With DFT-r2SCAN, we obtain for SrLaAg₂Ge₂ (strontium lanthanum silver germanide) [P3̄m1] a superconducting gap of 0.019 meV, a London penetration depth of 79 nm, a coherence length of 3400 nm, a Sommerfeld coefficient with phonon enhancement of 9.0 mJ/(K² mol of formula units), a states of both spins at Fermi level of 0.46 per eV per atom and a plasma energy of 2.9 eV.
With DFT-HSE06, we obtain for CdZn2Te3 [Cc] (-0.75% biaxial strain in the (001) plane) a calculated smallest direct gap of 1.978 eV.
With DFT-r2SCAN, we obtain for SrNiAuZn2 [Cmcm] a volume of 19.3 Å³/atom.
Calculations on Sn4S6SeTe [R3m] (+3.6% shear strain between [11-20] and [0001]) with PET-OMat-S (machine-learned potential) yield an energy relative to the unstrained cell of 2.179 meV/atom and a shear stress of 0.752 GPa.
Calculations on holes in pyrochlore terbium titanate with r²SCAN + SOC yield a Seebeck coefficient at 300 K (doping 1e+18 per cm³) of 707 μV/K, a Seebeck coefficient at 300 K (doping 1e+19 per cm³) of 508 μV/K, a Seebeck coefficient at 300 K (doping 1e+20 per cm³) of 313 μV/K and a Seebeck coefficient at 300 K (doping 1e+21 per cm³) of 135 μV/K.
Calculations on Pd2PtAl2 [Cmc21] with DFT-r2SCAN yield an absorption of a small sphere in water (400 to 700 nm) of 20 μm²/μm³ and an absorption of a small sphere in water (700 to 1350 nm) of 5.4 μm²/μm³.
With r²SCAN+U+rVV10, we obtain for Na₂MnNpCl₈ (sodium manganese neptunium chloride) [P2/m] a volume of 25.8 Å³/atom.
Calculations on Ti₂HfMoC₄ (titanium hafnium molybdenum carbide) [C2/m] (on the lattice of Ti2VMoC4) with r²SCAN+D3(BJ) yield a density of states within about 0.2 eV of the Fermi level of 0.288 states/eV per atom.
With r²SCAN+U, we obtain for BaNp₆F₂₅ (barium neptunium fluoride) [R3̄m] a site moments (Np) of 2.78 μB.
Calculations on Sc₂Mn₃Ir intermetallic [C2/m] with DFT-r2SCAN yield a bulk modulus of 102 GPa.
With DFT-r2SCAN, we obtain for Sc₃RhAl₂ intermetallic [P4/mmm] a mean Bader basin volume (Sc) of 11.6 Å³, a mean Bader basin volume (Rh) of 25.4 Å³ and a mean Bader basin volume (Al) of 24.9 Å³.
Calculations on Ag₂BiAlS₄ (silver bismuth aluminum sulfide) [Pmn2₁] (at 300 K) with DFT-r2SCAN yield a median free path (heat carriers) of 14 nm, a median speed (heat carriers) of 1.5 km/s and a median lifetime (heat carriers) of 9.9 ps.
With r²SCAN+U, we obtain for a neutral calcium vacancy (V_Ca) in Ruddlesden–Popper Ca₃Mn₂O₇ [Cmc2₁] (site 8b at 0.19 0.26 0.94, Ca-rich) a change of net moment of 0.0 μB.
With PET-OMat-S+D3(BJ) (machine-learned potential), we obtain for CsSrBiBr₆ (cesium strontium bismuth bromide) [P312] an energy of formation of -1.73 eV/atom.
Calculations on Er7IrI12 [R-3] with r²SCAN+rVV10 (remark: 4f levels left out) yield a calculated band gap of 0.35 eV.
Calculations on YRuPtGe₂ (yttrium ruthenium platinum germanide) [I4̄m2] with DFT-r2SCAN yield an interband ε2 (3 eV) of 10 and an interband ε2 (5 eV) of 9.8.